formula & space group & system & theory & remark & result \\
\hline
film of CuBSe$_2$(101) on cubic PbTiO$_3$(110) & - & - & r²SCAN+rVV10 & - & shortest film–substrate distance 1.31 angstrom \\
AgSr$_2$Zn & Amm2, no. 38 & - & r²SCAN & metallic, and in good metals electrons carry most of the heat & carrier thermal conductivity at 300 K according to the Wiedemann–Franz law 30 W/(m·K); Pugh's ductility index (B/G) 2.40; longitudinal elastic wave velocity (v$_l$) 3.07 km/s; v$_t$ 1.59 km/s; average sound velocity 1.78 km/s; Debye temperature T$_D$ 167 K; lower limit of lattice thermal conductivity 0.35 W/(m·K) \\
a-La$_{18.18}$Si$_{18.18}$O$_{63.64}$ & - & phosphorus replacing silicon & HSE & this method missed its lab check; a learned potential made the glass; only 2 of 6 sites gave a value & 1σ site-to-site variation in the vertical trap level above E$_V$, charge state change 0 to +1 1.00 eV; 1σ site-to-site variation in the vertical trap level above E$_V$, charge state change 0 to -1 0.48 eV \\
As$_2$BaRh$_3$ & C2/m, no. 12 & - & r²SCAN & - & ε$_1$ at 633 nm -3.0; optical dielectric constant (imaginary part, 633 nm) 16 \\
Rh$_8$SnY$_3$ & R3m, no. 160 & - & r²SCAN & - & ε$_2$^inter(0.5 eV) 96; ε$_2$^inter(0.75 eV) 69; ε$_2$^inter(1 eV) 57; ε$_2$^inter(1.25 eV) 45; ε$_2$^inter(1.5 eV) 50; ε$_2$^inter(2 eV) 26 \\
CH$_2$N$_6$O$_2$ & P-1, no. 2 & - & r²SCAN+rVV10 & - & electron band mass 7.00 m_0 \\
K$_3$O$_6$Rb$_2$Tc & C2/m, no. 12 & - & HSE & - & calculated band gap 2.84 eV \\
Au$_2$CuSi & P4/mmm, no. 123 & - & PBEsol+SOC & - & density of states within about 0.2 eV of the Fermi energy 0.305 states/eV per atom; average v$_F$ 8.784 10⁵ m/s \\